CoFeLuSi$_2$ in I$\bar{4}$m2 was studied in DFT (r2SCAN), where its r2SCAN square-wire resistivity ρ (w = 8 nm, T = 300 K) equals 17.3 μΩ-cm. Sn$_2$Ti in Fddd was studied in DFT (r2SCAN), where its r2SCAN square-wire resistivity ρ (w = 8 nm, T = 300 K) equals 71.0 μΩ-cm.